DFT results

According to DFT-r2SCAN, Na₄PbO₄ (P1̄, triclinic) (evaluated at temperature T = 300 K) has a median mean free path Λ of thermal energy carriers of 26 nm, a median group velocity of heat-carrying phonons of 2.2 km s⁻¹ and a τ_median of heat-conducting phonons of 11 ps.